Within r2SCAN, Sc5Zr3 [Pmn21] is found to have a mean atoms-in-molecules (AIM) charge on Sc of 0.90 e and a mean atoms-in-molecules (AIM) charge on Zr of -1.44 e.

Within r²SCAN+U, orthorhombic NdFeO3 is found to have a wavenumber of the lowest optical phonon at the Γ point of 90 cm-1.